DFT results

Pt₂TaGa (P4/mmm) / DFT-r2SCAN / Ga 4p electron count per atom (filled states): 2.3 / occupied Ga 4p band center relative to the Fermi level: -5.40 eV
TiBr₂ (P6₃/mmc), NSP calculation / HSE06+D3 / atomic volume: 21 Å^3/atom
Ba₂Si₃O₈ (P2₁/c), holes / HSE06+SOC (remark: The holes are so heavy that they may hop rather than move in bands, which the calculation assumes) / thermopower at 300 K for a doping level of 1e+18 cm⁻³: 725 uV/K / thermopower at 300 K for a doping level of 1e+19 cm⁻³: 526 uV/K / thermopower at 300 K for a doping level of 1e+20 cm⁻³: 328 uV/K / thermopower at 300 K for a doping level of 1e+21 cm⁻³: 125 uV/K
HfZr₂Ni₉ (P4/mmm) / DFT-r2SCAN / free-carrier plasma frequency: 2.26 eV / root mean square (RMS) electron velocity on the Fermi surface: 3.25 ×10⁵ m/s / ρ0 × λ: 52.5 ×10⁻¹⁶ Ω m² / minimum plasma energy ħω_p: 2.26 eV / ħω_p (max): 2.27 eV / ρ0λ along the best axis: 49.4 ×10⁻¹⁶ Ω m²